First-principles data

| crystal | space group | functional | valence-band spin splitting Δv [meV] | spin-splitting parameter α of the valence band [eV Å] | spin-orbit-induced spin splitting in the conduction band [meV] | coefficient α of the linear-in-k spin splitting in the conduction band [eV Å] |
|---|---|---|---|---|---|---|
| Sn3Hg2S8 | C2/m | r2SCAN + SOC | 0.00 | 0.00 | 0.00 | 0.00 |